Formula; Space group; Functional; Wavelength (dip in reflectance) [nm]; Reflectance (dip in reflectance) [%]
ZrSiSe; P4/nmm; r2SCAN; 740; 37
SnScLa₂O; P4/mmm; r2SCAN; 450; 44
Pt₅Sc₄Sr; P4/mmm; r2SCAN; 400; 21
SrCaIrSi; R3m; r2SCAN+rVV10; 610; 41
Y8C3OSe4; R-3m; r2SCAN; 400; 22
BiY₄S₂; Cmcm; r2SCAN+rVV10; 440; 30
Al₄Pt₃PdLa₂; P-4m2; r2SCAN; 390; 32
Ag₂CaTeS₄; Imma; r2SCAN; 630; 42
LaNiO3; Pm-3m; r2SCAN+U; 540; 12
Sc₈P₃NSe₃; R-3m; r2SCAN; 540; 26
Ag₃PtLa₄; Pmm2; r2SCAN; 400; 37
MgZrGe; Pnma; r2SCAN; 510; 46
Rh₇Tm₄Ge₆; Im-3m; r2SCAN; 440; 44
Pt₃GeBi₅; P31m; r2SCAN+rVV10; 650; 60
bcc Tl; -; r2SCAN; 600; 72
Heusler InTiAu₂; -; r2SCAN; 670; 48
Ga₅PtSc; P4/mmm; r2SCAN; 700; 56
Al₂Zn₂Sm; I4/mmm; r2SCAN; 400; 55
Fe3Co4Ir; P4/mmm; r2SCAN; 440; 52
InCu₂La₃; P4/mmm; r2SCAN; 650; 53
AgCu₄Sr₂As₃; P-4m2; r2SCAN; 520; 35
IrNiScY; F-43m; r2SCAN; 480; 34
Pt₃PdW₂; Pmm2; r2SCAN; 560; 55
Ti3Mn2Fe; P4/mmm; r2SCAN; 570; 46
Pt₂SrGe; Pnma; r2SCAN; 650; 46
Zn₅PtZr; P4/mmm; r2SCAN; 650; 46
AuTaTiC; R3m; r2SCAN; 520; 43
Ta2CTe2; P-3m1; r2SCAN+rVV10; 560; 35
Sn₃NbHf₄; I4/mcm; r2SCAN; 560; 42
Ta2Nb3Al; Cmmm; r2SCAN; 410; 44
GaZnCu₄TiSc; P4/mmm; r2SCAN; 500; 38
SrBiB₂O₆; C2/c; r2SCAN; 690; 7